With r2SCAN+rVV10, we obtain for As2LiRb2Sn (space group Ibam) an energy above the ground-state hull of 74 meV/atom, a cohesive energy per atom of 2.69 eV atom⁻¹, a density of states at the Fermi level of 0.21 per eV per atom, a γ_band of 3.00 mJ/(mol K²), a crystallographic density Dx of 4.18 g/cc and a formation energy per atom including spin-orbit coupling of -0.542 eV atom⁻¹.
With r2SCAN meta-GGA, we obtain for Sr2ZnGa2 (space group C2/m) an energy above the ground-state hull of 31 meV/atom, a cohesive energy per atom of 2.57 eV atom⁻¹, a density of states at the Fermi level of 0.58 per eV per atom, a γ_band of 6.80 mJ/(mol K²) and a crystallographic density Dx of 4.81 g/cc.
Calculations on Sc6SiZn23 (space group Fm-3m) with r2SCAN meta-GGA yield an energy above the ground-state hull of 0.0 meV/atom, a cohesive energy per atom of 2.43 eV atom⁻¹, a density of states at the Fermi level of 0.31 per eV per atom, a γ_band of 21.9 mJ/(mol K²) and a crystallographic density Dx of 6.42 g/cc.
Calculations on AsBiHf2 (space group R3m) with r2SCAN meta-GGA yield an energy above the ground-state hull of 51 meV/atom, a cohesive energy per atom of 5.15 eV atom⁻¹, a density of states at the Fermi level of 0.07 per eV per atom, a γ_band of 0.68 mJ/(mol K²), a crystallographic density Dx of 11.86 g/cc and a formation energy per atom including spin-orbit coupling of -0.666 eV atom⁻¹.
Calculations on Pd4Pt3Sn (space group C2/m) with r2SCAN meta-GGA yield an energy above the ground-state hull of 31 meV/atom, a cohesive energy per atom of 4.83 eV atom⁻¹, a density of states at the Fermi level of 0.83 per eV per atom, a γ_band of 15.60 mJ/(mol K²), a crystallographic density Dx of 15.07 g/cc and a formation energy per atom including spin-orbit coupling of -0.233 eV atom⁻¹.
Calculations on IrNb4Ru4 (space group I4/mmm) with r2SCAN meta-GGA yield an energy above the ground-state hull of 78 meV/atom, a cohesive energy per atom of 6.74 eV atom⁻¹, a density of states at the Fermi level of 0.61 per eV per atom, a γ_band of 12.87 mJ/(mol K²), a crystallographic density Dx of 11.43 g/cc and a formation energy per atom including spin-orbit coupling of -0.296 eV atom⁻¹.
With r2SCAN meta-GGA, we obtain for GaGe3La2Pd4 (space group P-4m2) an energy above the ground-state hull of 0.0 meV/atom, a cohesive energy per atom of 4.77 eV atom⁻¹, a density of states at the Fermi level of 0.57 per eV per atom, a γ_band of 13.4 mJ/(mol K²) and a crystallographic density Dx of 8.46 g/cc.
With r2SCAN meta-GGA, we obtain for Ge2Mn3V2 (space group R3m) an energy above the ground-state hull of 84 meV/atom, a cohesive energy per atom of 4.01 eV atom⁻¹, a density of states at the Fermi level of 0.60 per eV per atom, a γ_band of 9.80 mJ/(mol K²) and a crystallographic density Dx of 6.60 g/cc.
Calculations on AgAu (space group Pmma) with r2SCAN meta-GGA yield an energy above the ground-state hull of 7 meV/atom, a cohesive energy per atom of 3.22 eV atom⁻¹, a density of states at the Fermi level of 0.25 per eV per atom, a γ_band of 1.20 mJ/(mol K²), a crystallographic density Dx of 14.53 g/cc and a formation energy per atom including spin-orbit coupling of -0.069 eV atom⁻¹. Experimentally, Ag0.5Au0.5 (alloy, Fm-3m) has a formation enthalpy of -0.95 kcal/mol (solid solution).
With r2SCAN meta-GGA, we obtain for AlFeIr2 (space group P4/mmm) an energy above the ground-state hull of 0.0 meV/atom, a cohesive energy per atom of 6.26 eV atom⁻¹, a density of states at the Fermi level of 0.36 per eV per atom, a γ_band of 3.44 mJ/(mol K²), a crystallographic density Dx of 14.45 g/cc and a formation energy per atom including spin-orbit coupling of -0.613 eV atom⁻¹.
With r2SCAN meta-GGA, we obtain for CuGaTi2 (space group P4/mmm) an energy above the ground-state hull of 28 meV/atom, a cohesive energy per atom of 4.37 eV atom⁻¹, a density of states at the Fermi level of 0.51 per eV per atom, a γ_band of 4.76 mJ/(mol K²) and a crystallographic density Dx of 6.37 g/cc.
With r2SCAN meta-GGA, we obtain for BiIrMg2O8 (space group Cmmm) an energy above the ground-state hull of 62 meV/atom, a cohesive energy per atom of 4.43 eV atom⁻¹, a density of states at the Fermi level of 0.15 per eV per atom, a γ_band of 4.2 mJ/(mol K²), a crystallographic density Dx of 6.91 g/cc and a formation energy per atom including spin-orbit coupling of -1.439 eV atom⁻¹.
With r2SCAN meta-GGA, we obtain for C2Hf2Nb (space group C2/c) an energy above the ground-state hull of 79 meV/atom, a cohesive energy per atom of 7.68 eV atom⁻¹, a density of states at the Fermi level of 0.36 per eV per atom, a γ_band of 4.20 mJ/(mol K²), a crystallographic density Dx of 10.94 g/cc and a formation energy per atom including spin-orbit coupling of -0.803 eV atom⁻¹.
Calculations on AlLa4Zn (space group C2/m) with r2SCAN meta-GGA yield an energy above the ground-state hull of 32 meV/atom, a cohesive energy per atom of 3.72 eV atom⁻¹, a density of states at the Fermi level of 0.75 per eV per atom, a γ_band of 10.62 mJ/(mol K²) and a crystallographic density Dx of 5.82 g/cc.
With r2SCAN+rVV10, we obtain for PaHIBr (space group R3m) an energy above the ground-state hull of 5 meV/atom, a cohesive energy per atom of 4.15 eV atom⁻¹, a density of states at the Fermi level of 0.05 per eV per atom, a γ_band of 0.52 mJ/(mol K²), a crystallographic density Dx of 7.21 g/cc and a formation energy per atom including spin-orbit coupling of -1.094 eV atom⁻¹.
Calculations on Y8BSe4S3 (space group R-3m) with r2SCAN meta-GGA yield an energy above the ground-state hull of 0.0 meV/atom, a cohesive energy per atom of 5.63 eV atom⁻¹, a density of states at the Fermi level of 0.28 per eV per atom, a γ_band of 10.6 mJ/(mol K²) and a crystallographic density Dx of 5.24 g/cc.
With r2SCAN meta-GGA, we obtain for B4PrRu4 (space group I41/acd) an energy above the ground-state hull of 49 meV/atom, a density of states at the Fermi level of 0.76 per eV per atom, a γ_band of 16.02 mJ/(mol K²) and a crystallographic density Dx of 9.12 g/cc.
With r2SCAN meta-GGA, we obtain for Ge3La3Sc2 (space group P63/mcm) an energy above the ground-state hull of 114 meV/atom, a cohesive energy per atom of 4.72 eV atom⁻¹, a density of states at the Fermi level of 0.60 per eV per atom, a γ_band of 11.44 mJ/(mol K²) and a crystallographic density Dx of 5.71 g/cc.
Calculations on Al2CaGa4 (space group Cmcm) with r2SCAN meta-GGA yield an energy above the ground-state hull of 44 meV/atom, a cohesive energy per atom of 3.20 eV atom⁻¹, a density of states at the Fermi level of 0.30 per eV per atom, a γ_band of 4.90 mJ/(mol K²) and a crystallographic density Dx of 4.46 g/cc.
Calculations on MoPt2 (space group Cmcm) with r2SCAN meta-GGA yield an energy above the ground-state hull of 16 meV/atom, a cohesive energy per atom of 6.04 eV atom⁻¹, a density of states at the Fermi level of 0.46 per eV per atom, a γ_band of 3.24 mJ/(mol K²), a crystallographic density Dx of 17.74 g/cc and a formation energy per atom including spin-orbit coupling of -0.356 eV atom⁻¹.
Calculations on In5La3Pd (space group P-62m) with r2SCAN meta-GGA yield an energy above the ground-state hull of 0.0 meV/atom, a cohesive energy per atom of 3.85 eV atom⁻¹, a density of states at the Fermi level of 0.40 per eV per atom, a γ_band of 8.46 mJ/(mol K²) and a crystallographic density Dx of 7.50 g/cc.
With r2SCAN meta-GGA, we obtain for Ag5Al5Ba2 (space group Pmmm) an energy above the ground-state hull of 61 meV/atom, a cohesive energy per atom of 3.28 eV atom⁻¹, a density of states at the Fermi level of 0.41 per eV per atom, a γ_band of 11.5 mJ/(mol K²) and a crystallographic density Dx of 6.05 g/cc.
With r2SCAN meta-GGA, we obtain for Pd6Au3Sb (space group P21/m) an energy above the ground-state hull of 14 meV/atom, a cohesive energy per atom of 3.97 eV atom⁻¹, a density of states at the Fermi level of 0.34 per eV per atom, a γ_band of 8.1 mJ/(mol K²), a crystallographic density Dx of 13.74 g/cc and a formation energy per atom including spin-orbit coupling of -0.226 eV atom⁻¹.
Calculations on PdSc2Si (space group Amm2) with r2SCAN meta-GGA yield an energy above the ground-state hull of 42 meV/atom, a cohesive energy per atom of 5.07 eV atom⁻¹, a density of states at the Fermi level of 0.47 per eV per atom, a γ_band of 4.40 mJ/(mol K²) and a crystallographic density Dx of 5.00 g/cc.